Calculated properties

Rb3BS3 (P21/c)
functional: DFT (r2SCAN)
conventional cell volume: 845.9 Å³
number of formula units Z: 4

Mg4TiSiO8 (F-43m, cubic)
functional: DFT (r2SCAN)
conventional cell volume (56 atoms): 555.9 Å³

Sr4TiNb2WO12 (I4/mmm, tetragonal)
functional: DFT (r2SCAN)
conventional cell volume (Z = 2): 509.6 Å³

Pt2ZrSe4 (I41/a, tetragonal)
functional: r²SCAN+rVV10
conventional cell volume (28 atoms): 577.6 Å³
volume per atom: 20.63 Å³